Q: What does derived from G0W0 from r2SCAN give for ZrInCl₄F (C2/m, monoclinic) (gap: G0W0, wavelength: 230, thickness: 500)?
A: The calculated G₀W₀ gap is 4.63 eV.

Q: What does G0W0 from r2SCAN give for NeArAs₄O₆ (Cm, monoclinic)?
A: The calculated G₀W₀ gap is 6.59 eV.